Calculated properties

| Formula | Symmetry | Functional | Result |
|---|---|---|---|
| Zr4RhH12 | No. 229 | DFT-r2SCAN | cell volume V 282.5 Å³; number of formula units Z 2 |
| BiSb3Te6 | No. 6 | PBE+D3(BJ) | volume of the unit cell (10 atoms) 320.4 Å³ |
| PZT 40/60 | No. 25 | r2SCANh | volume of the unit cell (25 atoms) 340.5 Å³ |
| Rb4Au3Se3Br | P-6m2 | r2SCAN+rVV10 | volume of the conventional unit cell (Z = 1) 358.5 Å³ |